Compound; System; Method; MFA Curie temperature from linear-response J_ij [K]; θ_CW (linear response) [K]; Magnon bandwidth from linear-response theory [meV]; expt.
spinel CuCr2S4; transition: Curie; r2SCAN linear response; 446; 446; 122; Curie-Weiss temperature 390 K (spinel)